First-principles data

With LDA, we obtain for Al4B4N4As3P in P-6m2, no. 187 a cell volume of 234.5 Å³, a number of formula units Z of 1 and a volume per atom of 14.66 Å³.
With rSCAN, we obtain for CsCl-type HfRu a cell volume (Z = 1) of 33.68 Å³.
With AM05, we obtain for Cd4SeTe3 in Pmm2 a cell volume of 261.3 Å³, a number of formula units Z of 1 and a volume per atom of 32.66 Å³.
With PET-OMAD-S (machine-learned potential), we obtain for WTeCrMoS12 in P4, no. 75 a cell volume (16 atoms) of 409.8 Å³.
Calculations on LaBiI2F in P-3m1 with r2SCAN yield a cell volume (Z = 4) of 687.6 Å³.
Calculations on CsCl-type cesium auride in Pm-3m, no. 221 with PBEsol yield a cell volume (2 atoms) of 72.18 Å³.
With PBE, we obtain for AlBO3 in C2/c a cell volume of 308.0 Å³ and a number of formula units Z of 8.
With PBEsol, we obtain for thallium cobalt trichloride in P63/mmc, no. 194 a cell volume of 226.3 Å³, a number of formula units Z of 2 and a volume per atom of 22.63 Å³.
With PET-OMat-S (machine-learned potential), we obtain for Sr2TiSnO6 in I4/m, no. 87 a cell volume of 259.8 Å³, a number of formula units Z of 2 and a volume per atom of 12.99 Å³.
Calculations on Hf3Co8Cu in Cmcm, no. 63 with r2SCAN yield a cell volume of 631.2 Å³ and a number of atoms in the cell of 48.
Calculations on AgAlSiO4 in I-4, no. 82 with r2SCAN yield a cell volume of 187.7 Å³, a number of atoms in the cell of 14 and a volume per atom of 13.41 Å³.
Calculations on La4SeS4 in C2/m, no. 12 with PBEsol yield a cell volume of 512.3 Å³ and a number of atoms in the cell of 18.
Calculations on CuCoSnSe4 in Imma, no. 74 with r2SCAN yield a cell volume (Z = 4) of 584.7 Å³.
With PET-OMat-S (machine-learned potential), we obtain for Fe8Zn in I4/mmm a cell volume (18 atoms) of 210.5 Å³.
Calculations on NaCl-type scandium monoxide with r2SCAN yield a cell volume of 87.76 Å³ and a number of formula units Z of 4.
With LDA, we obtain for dhcp cobalt a cell volume of 40.11 Å³ and a number of atoms in the cell of 4.
Calculations on In4GaP5 in I-4m2, no. 119 with PBE yield a cell volume of 505.6 Å³, a number of formula units Z of 2 and a volume per atom of 25.28 Å³.
Calculations on La2MnIr4Si3 in P-4m2, no. 115 with r2SCAN yield a cell volume (Z = 1) of 178.0 Å³.
With GFN1-xTB (tight binding), we obtain for HfZr2NbS8 in C222, no. 21 a cell volume of 534.4 Å³ and a number of atoms in the cell of 24.
Calculations on La2Co2NiPt in Imm2, no. 44 with PET-OMat-S (machine-learned potential) yield a cell volume (12 atoms) of 241.5 Å³.
Calculations on HgGa4P4Se in R3m with PET-MAD-S 1.6 (machine-learned potential) yield a cell volume (hexagonal axes) of 650.2 Å³ and a number of atoms in the cell of 30.
Calculations on W2RuNi2Si4 in P3m1 with r2SCAN+rVV10 yield a cell volume (Z = 1) of 131.5 Å³ and a volume per atom of 14.61 Å³.
Calculations on lithium fluoride in Fm-3m, no. 225 with PET-MAD-S 1.6 (machine-learned potential) yield a cell volume (8 atoms) of 64.26 Å³.
With PBEsol, we obtain for FrLuSe2 in R-3m, no. 166 a cell volume (hexagonal axes, 12 atoms) of 369.2 Å³.